{"formula": "monoclinic BiSb3O6", "sg": "Pc", "xc": "r2SCAN+D3(BJ)", "remark": "doubtful: it includes the strain energy of another functional's geometry", "mixing enthalpy with respect to Pccn Bi2O3 and Pccn Sb2O3 [meV/atom]": -6.587}
{"formula": "Ba2Au6GaGe", "sg": "Immm", "xc": "DFT (r2SCAN)", "intraband plasma frequency [eV]": 4.32, "Fermi velocity vF (rms) [×10⁵ m/s]": 7.87, "product of resistivity and mean free path [×10⁻¹⁶ Ω m²]": 21.6, "lowest free-carrier plasma energy [eV]": 4.26, "maximum plasma energy ħω_p [eV]": 4.41, "electrical resistivity times electron mean free path (ρ·λ) for transport along the best axis [×10⁻¹⁶ Ω m²]": 21.4}
{"formula": "α-Al2O3", "sg": "R-3c", "case": "complex of C incorporated on the Al sublattice and Y incorporated on the Al sublattice", "xc": "DFT (r2SCAN)", "remark": "the host may rearrange around C_Al–Y_Al(+3)", "ε(3+/2+) − Ev [eV]": -0.49}
{"formula": "orthorhombic ordered LiI0.25Cl0.75", "sg": "Pmn2_1", "xc": "DFT (r2SCAN)", "ΔE_hull [meV/atom]": 14, "cohesive energy Ec [eV atom⁻¹]": 3.32, "density [g/cm^3]": 2.34, "formation energy E_f calculated with spin–orbit coupling (SOC) [eV atom⁻¹]": -1.883}
{"formula": "(001) tetragonal Sr2NiMoO6 surface", "sg": "I4/m", "case": "terminated by NiMoO4 over Sr2O2, from the bulk band edges", "xc": "hybrid DFT (HSE06)", "valence band maximum below the vacuum level [eV]": 7.01}
{"formula": "high-temperature monoclinic BiPO4", "case": "holes", "xc": "HSE06 + SOC", "Seebeck coefficient S at T = 300 K and doping concentration 1e+18 cm⁻³ [μV K⁻¹]": 552, "Seebeck coefficient S at T = 300 K and doping concentration 1e+19 cm⁻³ [μV K⁻¹]": 355, "Seebeck coefficient S at T = 300 K and doping concentration 1e+20 cm⁻³ [μV K⁻¹]": 171, "Seebeck coefficient S at T = 300 K and doping concentration 1e+21 cm⁻³ [μV K⁻¹]": 56}
{"formula": "tetragonal Fe2C", "sg": "I4/mcm", "case": "using the Fe2B cell parameters", "xc": "DFT-PBEsol", "net magnetization [μB/atom]": 1.20, "measured": "unstrained Fe2C (ε): saturation moment per atom = 1.15 μB"}
{"formula": "La2MgPt2Zn3", "sg": "Cm", "case": "(100) surface, ending in half a plane of La over MgZn", "xc": "DFT (r2SCAN)", "vacuum work function [eV]": 3.04}
{"formula": "monoclinic HfFe5P3", "sg": "P2_1/m", "xc": "DFT (r2SCAN)", "magnetisation μ0M [T]": 0.53, "spin polarisation at the Fermi level [%]": -20}
{"formula": "rhombohedral Bi2S2Se", "sg": "R-3m", "xc": "PET-OMat-S+D3(BJ) (machine-learned potential)", "lowest Γ-point phonon frequency excluding acoustic modes (imaginary reported as negative) [cm⁻¹]": 42.24}
{"formula": "hexagonal MnAu3Zn5", "sg": "P6_3/mcm", "xc": "DFT (r2SCAN)", "3d-projected electron count per Mn site in the occupied bands": 5.6, "band center ε_3d − EF of occupied Mn states [eV]": -3.35, "5d-projected electron count per Au site in the occupied bands": 9.8, "band center ε_5d − EF of occupied Au states [eV]": -5.34, "3d-projected electron count per Zn site in the occupied bands": 10, "band center ε_3d − EF of occupied Zn states [eV]": -7.88}
{"formula": "Bi3(TeO6)(BO3)", "sg": "P63", "case": "at 600 K", "xc": "DFT (r2SCAN)", "50% quantile of the κL-weighted phonon frequency distribution for a 100 nm grain size [cm⁻¹]": 40, "90% quantile of the κL-weighted phonon frequency distribution for a 100 nm grain size [cm⁻¹]": 214}
{"formula": "orthorhombic Ca2ZrS4", "sg": "Pbam", "xc": "r2SCAN + SOC", "spin-orbit-induced spin splitting in the valence band [meV]": 0.00, "valence-band spin-splitting constant [eV Å]": 0.00, "spin-splitting energy ΔE (CB) [meV]": 0.00, "conduction-band spin-splitting coefficient α [eV Å]": 0.00}
{"formula": "orthorhombic Nb2PdSn", "sg": "Immm", "xc": "r2SCAN+rVV10", "bulk modulus [GPa]": 179}
{"formula": "L12 LuPd3", "xc": "DFT (r2SCAN)", "Lu 5d PDOS at EF (states/eV/Lu atom)": 0.33, "Lu 4f PDOS at EF (states/eV/Lu atom)": 0.002, "Pd 4d PDOS at EF (states/eV/Pd atom)": 0.40}
{"formula": "monoclinic C14H8ClCuN4", "sg": "P2/c", "xc": "r2SCAN+rVV10", "ΔE_hull [meV/atom]": 221, "cohesive energy Ec [eV atom⁻¹]": 5.41, "density [g/cm^3]": 1.96}
{"formula": "tetragonal CoGaGe2", "sg": "I4/mmm", "xc": "DFT (r2SCAN)", "remark": "the magnetic order is undecided", "site magnetic moment (max.) [μB]": 0.99, "magnetisation μ0M [T]": 0.00, "abs(P(EF)) [%]": 0.00, "energy by which FM order is favored over the best competing order [meV per magnetic atom]": -3}
{"formula": "(010) monoclinic Hf3PTe3 surface", "sg": "P2_1/m", "case": "3.8 Å thick film", "xc": "vdW-DF-cx", "remark": "doubtful: it includes the strain energy of another functional's geometry", "E_surf [J/m2]": 1.09}
{"formula": "tetragonal Cs2V5O13", "sg": "I4mm", "xc": "r2SCAN+U shifted to the HSE06 gap", "ordinary refractive index at 589 nm": 2.08, "index of refraction for c-polarized light (589 nm)": 2.07}
{"formula": "In0.1875Al0.375Ga0.4375As–In0.5Ga0.5As0.8125P0.1875 heterointerface, strained to GaAs (001)", "xc": "HSE06 + SOC", "CBM of In0.5Ga0.5As0.8125P0.1875 relative to In0.1875Al0.375Ga0.4375As [eV]": -0.409, "VBM of In0.1875Al0.375Ga0.4375As relative to In0.5Ga0.5As0.8125P0.1875 [eV]": -0.216, "calculated band gap Eg of In0.1875Al0.375Ga0.4375As [eV]": 1.60, "calculated band gap Eg of In0.5Ga0.5As0.8125P0.1875 [eV]": 0.976}
{"formula": "tetragonal Ti4RhCu3", "sg": "P4mm", "xc": "DFT (LDA)", "remark": "doubtful: it includes the strain energy of another functional's geometry", "E_form [eV atom⁻¹]": -0.25}
{"formula": "tetragonal Sr4Zn", "sg": "I4/mmm", "xc": "DFT (r2SCAN)", "bulk modulus [GPa]": 16}
{"formula": "aragonite-type SrCO3", "case": "Na incorporated on the Sr sublattice, optimal growth conditions for forming the defect", "xc": "r2SCAN with HSE06 band edges", "remark": "further charges may be stable", "E_f(q = 0, EF = E_VBM) [eV]": 0.99, "E_f(q = -1, EF = E_VBM) [eV]": 2.66}
{"formula": "orthorhombic CdSiN2", "sg": "Pna2_1", "xc": "DFT (r2SCAN)", "upper bound on the polarization switching barrier [meV/atom]": 442, "intrinsic coercive field Ec (upper bound) [MV/cm]": 75.6, "total-energy difference E(nonpolar reference) − E(polar) [meV/atom]": 442}
{"formula": "zircon LuVO4", "xc": "DD-r2SCANH", "calculated maximum gap around the Fermi energy [eV]": 5.606, "calculated energy of the lowest unoccupied state relative to the highest occupied state [eV]": 5.606, "measured": "band gap = 3.8 eV (single crystal)"}
{"formula": "rhombohedral K4Np3PuSe8", "sg": "R-3m", "xc": "r2SCAN+rVV10", "magnetisation μ0M [T]": 0.41}
{"formula": "cubic VGe", "sg": "P2_13", "xc": "DFT (r2SCAN)", "Re(ε) at 633 nm": 5.7, "ε2 at 633 nm": 18}
{"formula": "Cs2HAsO4·2H2O", "sg": "P21/c", "xc": "DFT (r2SCAN)", "electron effective mass m* [m_e]": 0.50}
{"formula": "orthorhombic Sr5Bi2As", "sg": "Pnma", "xc": "r2SCAN+rVV10", "electric field gradient Vzz at Bi [×10²¹ V/m²]": 9.92, "(Vxx − Vyy)/Vzz at the Bi site": 0.59, "absolute value of the nuclear quadrupole coupling constant of bismuth [MHz]": 101, "highest zero-field quadrupole resonance frequency of the Bi nuclei [MHz]": 16.4, "electric field gradient Vzz at As [×10²¹ V/m²]": 5.25, "(Vxx − Vyy)/Vzz at the As site": 0.05}
{"formula": "rhombohedral Na2SrVCl6", "sg": "R3", "xc": "r2SCAN+U+rVV10", "E_form [eV atom⁻¹]": -2.12}
{"formula": "Ti6Mn5Au", "sg": "Immm", "xc": "r2SCAN + SOC", "magnetic hardness parameter κ": 0.97, "upper limit of the energy product [kJ/m³]": 34, "spin contribution to the magnetization [T]": 0.41}
{"formula": "tetragonal Ca4Sb2N", "sg": "I4/mmm", "xc": "r2SCAN+rVV10", "bandwidth of hyperbolic dispersion [eV]": 0.02, "mean imaginary part of the interband dielectric function from 800 to 2500 nm": 9.0}